DFT results

crystal	symmetry	system	theory	remark	result
Sr3(BO3)2	Pnnm	-	DFT-r2SCAN	-	band gap Eg neglecting spin-orbit coupling (r2SCAN) 4.18 eV
half-Heusler TmNiSb	-	-	r²SCAN + SOC	The undoped crystal's own electrons and holes change the coefficient by 10 μV/K or more up to 10¹⁹ per cm³ at 600 K and up to 10²⁰ at 900 K, and the second set's often at heavier doping and lower temperature too. Those values hang on the gap, and on giving electrons and holes the same relaxation time. In the DFT code and without spin-orbit coupling, HSE06 gives these bands a gap of 0.41 eV	σ/τ (undoped, 300 K) 0.0053 ×10¹⁸ per Ω m s; σ/τ (undoped, 600 K) 0.46 ×10¹⁸ per Ω m s; σ/τ (undoped, 900 K) 2.5 ×10¹⁸ per Ω m s
NbIr2	No. 12	-	MACE-MPA-0 (machine-learned potential)	-	formation enthalpy -0.43 eV atom⁻¹
TmPd2Ge	Pnma	-	DFT-r2SCAN	-	reflectivity at 450 nm 48 %; reflectivity at 550 nm 53 %; reflectivity at 633 nm 54 %; reflectivity at 650 nm 53 %
MgCr2V2Se8	No. 44	(001) surface plane	DFT-r2SCAN	may be polar	surface energy γ 0.33 J/m2
HfTiCoNi	F-43m	-	DFT-r2SCAN	-	λ_dip (reflectance) 480 nm; reflectivity at the bottom of the spectral dip 43 %
Sc6In2C	Fm-3m	-	DFT-r2SCAN	-	Re(ε) at 633 nm -1.8; imaginary part of the dielectric constant at a wavelength of 633 nm 17
RbKBr2F2	No. 63	+3% biaxial strain in the (100) plane, other dimensions held	DFT-HSE06	-	calculated band gap 3.24 eV
NbWMo4	Cmmm	-	DFT-r2SCAN	-	N_4d(EF) of Nb in states/(eV·Nb atom) 0.42; N_5d(EF) of W in states/(eV·W atom) 0.37; N_4d(EF) of Mo in states/(eV·Mo atom) 0.39
Li2MnUSe4	No. 10	-	r²SCAN shifted to the HSE06 gap	-	calculated offset of the absorption onset above the band gap 0.27 eV; photon energy hν at the 10 per micron onset of direct absorption 2.27 eV; absorption coefficient at 589 nm from direct transitions 3.6 per μm; ideal PCE at 0.5 μm absorber thickness (direct transitions only) 19.7 %
CuTaO3	No. 148	-	r²SCAN + SOC	The undoped crystal's own electrons and holes change the coefficient by 10 μV/K or more up to 10¹⁸ per cm³ at 900 K, and the second set's often at heavier doping and lower temperature too. Those values hang on the gap, and on giving electrons and holes the same relaxation time. r2SCAN usually makes a gap too narrow. HSE06 gives these bands a gap of 2.93 eV; The holes are so heavy that they may hop rather than move in bands, which the calculation assumes	σ/τ (undoped, 900 K) 0.0015 ×10¹⁸ per Ω m s
La2Rh3Ge	R-3m	-4.5% biaxial strain in the (0001) plane, other dimensions held	DFT-r2SCAN	-	average distance from each atom to its closest neighbor 2.677 angstrom; shortest La–neighbor distance in the first coordination shell 2.931 angstrom; longest La–X distance (X = first-shell neighbor) 3.294 angstrom
SrMgIn3	I-4m2	-	DFT-r2SCAN	-	phonon cutoff energy 27 meV
La2ScPd2	P4/mbm	-	DFT-r2SCAN	-	bulk resistivity times mean free path along the axis where the product is largest 22.7 ×10⁻¹⁶ Ω m²
La4Cu4O4Se3S	No. 99	-	DFT-r2SCAN	-	slope of Eg versus pressure -9.8 meV/GPa; calculated ∂Eg/∂(ln V) 0.80 eV; bulk modulus under hydrostatic loading 81.7 GPa
PKU-5 (Al4B6O15)	-	interstitial H, in the growth that favours it most	r²SCAN with HSE06 band edges	-	formation energy for EF in the middle of the band gap 1.86 eV
Y3Au2Ga9	Immm	-	DFT-HSE06	-	calculated band gap 0.00 eV
Zn2GeSiAs4	I-4	electrons	r²SCAN + SOC	The undoped crystal's own electrons and holes change the coefficient by 10 μV/K or more up to 10¹⁸ per cm³ at 900 K, and the second set's often at heavier doping and lower temperature too. Those values hang on the gap, and on giving electrons and holes the same relaxation time. r2SCAN usually makes a gap too narrow. HSE06 gives these bands a gap of 1.34 eV	Seebeck coefficient (1e+18 cm⁻³ doping, 300 K) -349 μV/K; Seebeck coefficient (1e+19 cm⁻³ doping, 300 K) -169 μV/K; Seebeck coefficient (1e+20 cm⁻³ doping, 300 K) -67 μV/K; Seebeck coefficient (1e+21 cm⁻³ doping, 300 K) -35 μV/K
Ba2ScVO6	Fm-3m	-	DFT-HSE06	-	calculated smallest direct gap 2.75 eV; calculated energy gap including spin-orbit interaction 2.69 eV
Sr4SbAsO	No. 107	-	r²SCAN+rVV10	-	per-axis rms displacement of Sr atoms from equilibrium at 0 K 0.046 angstrom; per-axis rms displacement of Sb atoms from equilibrium at 0 K 0.040 angstrom; per-axis rms displacement of As atoms from equilibrium at 0 K 0.046 angstrom; per-axis rms displacement of O atoms from equilibrium at 0 K 0.061 angstrom
kesterite SnZnCu2Se4	I-4	Pr incorporated on the Cu sublattice, 2a site (0, 0, 0), most favorable growth conditions for the defect	r²SCAN with HSE06 band edges	further charges may be stable	formation energy for EF in the middle of the band gap 2.39 eV
BaAu2Al2	No. 129	-	rSCAN	-	density of electronic states g(E) within roughly 0.4 eV on either side of the Fermi level 0.547 states/eV per atom
Pm-3m TmIn3(111) on R-3m Ba3P2O8(0001)	-	-	r²SCAN+rVV10	this method failed a lab check: work of separation	interfacial work of separation 0.44 J/m2
LiRh3Si2	No. 164	-	DFT-r2SCAN	-	reflectivity at 450 nm 44 %; reflectivity at 550 nm 44 %; reflectivity at 633 nm 45 %; reflectivity at 650 nm 45 %
Rh2SnSb	No. 26	-	DFT-r2SCAN	-	bare Drude plasma energy 3.47 eV; minimum unscreened ħω_p over polarizations 2.60 eV; lowest plasmon energy 17.86 eV; opaque-surface solar absorptance α_sol 48 %; visible light transmission (VLT) through a 10 nm film 25 %; width of the energy range where the principal components of Re ε differ in sign 0.02 eV
CaBi2O4	No. 15	electrons	DFT-HSE06	-	Seebeck coefficient (1e+18 cm⁻³ doping, 300 K) -502 μV/K; Seebeck coefficient (1e+19 cm⁻³ doping, 300 K) -308 μV/K; Seebeck coefficient (1e+20 cm⁻³ doping, 300 K) -151 μV/K; Seebeck coefficient (1e+21 cm⁻³ doping, 300 K) -52 μV/K
In3TeSe3	No. 148	-	r²SCAN+rVV10	-	V/N 29.6 Å^3/atom
BaNb4O6	P4/mmm	H substituting for O (6-fold site), 1 in 24	r²SCAN+D3(BJ)	-	substitution energy 4.29 eV
anti-K2NiF4-type Ca4Sb2O	-	point defect Li_Ca, site 4c at 0 0.5 0	DFT-HSE06	-	acceptor ionization energy (0/-) 0.01 eV; acceptor level (0/-) below Ec 1.53 eV
GaSn5Te6	No. 12	-	r²SCAN+rVV10	-	distance between the nearest gallium and tellurium atoms 3.07 angstrom; distance between the nearest tin and tellurium atoms 3.12 angstrom
K3Sc3MoO8	No. 12	-	DFT-HSE06	-	calculated smallest direct gap 1.80 eV
Sr2Au2NiO2Se2	I4/mmm	on the lattice of Sr2Ag2NiO2Se2	PET-OMat-S (machine-learned potential)	without LO-TO splitting	ω_max(Γ) 433 cm⁻¹